DFT results

r²SCAN run on merwinite (tricalcium magnesium disilicate) finished: conventional cell volume (Z = 4) = 655.2 Å³
r2SCAN+rVV10 run on tetragonal LaNiCuGe₂ (No. 119) finished: conventional cell volume (10 atoms) = 174.7 Å³
SCAN run on cubic IrGa₂ (No. 225) finished: conventional cell volume = 197.9 Å³, number of formula units Z = 4
r²SCAN run on Hf3IrAu2Al3 (P-62m) finished: conventional cell volume = 159.0 Å³, number of atoms in the cell = 9
r²SCAN run on orthorhombic NaPdSnO₄ (No. 74) finished: conventional cell volume = 368.5 Å³, number of formula units Z = 4, volume per atom = 13.16 Å³
PBEsol run on tetragonal HfZrTa₂Si₂ (No. 107) finished: conventional cell volume (12 atoms) = 210.9 Å³
PET-OMAD-S (machine-learned potential) run on tetragonal BaCu₂Se₂ (No. 139) finished: conventional cell volume = 206.7 Å³, number of atoms in the cell = 10
SevenNet-l3i5 (machine-learned potential) run on orthorhombic Zr₂GeO₆ (No. 71) finished: conventional cell volume (18 atoms) = 193.9 Å³
HSE06+D3 run on monoclinic H₃PS₄ (No. 8) finished: conventional cell volume (16 atoms) = 341.7 Å³, volume per atom = 21.36 Å³
RPBE run on trigonal Hg₂SeTe (No. 156) finished: conventional cell volume = 141.8 Å³, number of formula units Z = 1, volume per atom = 35.45 Å³
r²SCAN run on monoclinic K₅Nb₁₂O₃₂ (No. 10) finished: conventional cell volume (49 atoms) = 738.9 Å³, volume per atom = 15.08 Å³
PBE run on CsAlH4 (Cmc21) finished: conventional cell volume (Z = 4) = 406.8 Å³